Calculated properties

Ti2MnCoIr2Al2 (#115); DFT-r2SCAN (remark: metallic, and in good metals electrons carry most of the heat); B/G: 1.99; longitudinal sound velocity v_L: 5.45 km s⁻¹; v_t: 2.99 km s⁻¹; average sound velocity: 3.33 km s⁻¹; Debye temp.: 413 K; glass limit of κ_lat: 1.1 W/(m·K)
Mg4Ag5Bi (#123); DFT-r2SCAN (remark: metallic, and in good metals electrons carry most of the heat); B/G: 3.36; longitudinal sound velocity v_L: 3.65 km s⁻¹; v_t: 1.68 km s⁻¹; average sound velocity: 1.90 km s⁻¹; Debye temp.: 210 K; glass limit of κ_lat: 0.54 W/(m·K)
TiAs2-type HfSb2; DFT-r2SCAN (remark: metallic, and in good metals electrons carry most of the heat); B/G: 1.66; longitudinal sound velocity v_L: 4.09 km s⁻¹; v_t: 2.36 km s⁻¹; average sound velocity: 2.62 km s⁻¹; Debye temp.: 270 K; glass limit of κ_lat: 0.58 W/(m·K)
CaLaNi2Ge4 (Amm2); DFT-r2SCAN (remark: metallic, and in good metals electrons carry most of the heat); B/G: 1.88; longitudinal sound velocity v_L: 4.94 km s⁻¹; v_t: 2.76 km s⁻¹; average sound velocity: 3.07 km s⁻¹; Debye temp.: 343 K; glass limit of κ_lat: 0.82 W/(m·K)
La2TeO5 (#14); DFT-r2SCAN; B/G: 2.29; longitudinal sound velocity v_L: 4.99 km s⁻¹; v_t: 2.62 km s⁻¹; average sound velocity: 2.93 km s⁻¹; Debye temp.: 346 K; glass limit of κ_lat: 0.90 W/(m·K)
ZrPd2Au6 (#12); DFT-r2SCAN (remark: metallic, and in good metals electrons carry most of the heat); B/G: 4.01; longitudinal sound velocity v_L: 3.63 km s⁻¹; v_t: 1.57 km s⁻¹; average sound velocity: 1.77 km s⁻¹; Debye temp.: 204 K; glass limit of κ_lat: 0.56 W/(m·K)
YPSe (Pnma); DFT-r2SCAN; B/G: 1.58; longitudinal sound velocity v_L: 5.22 km s⁻¹; v_t: 3.06 km s⁻¹; average sound velocity: 3.39 km s⁻¹; Debye temp.: 362 K; glass limit of κ_lat: 0.81 W/(m·K)
KNbSi2O7 (P4bm); DFT-r2SCAN; B/G: 1.83; longitudinal sound velocity v_L: 7.66 km s⁻¹; v_t: 4.30 km s⁻¹; average sound velocity: 4.79 km s⁻¹; Debye temp.: 589 K; glass limit of κ_lat: 1.5 W/(m·K)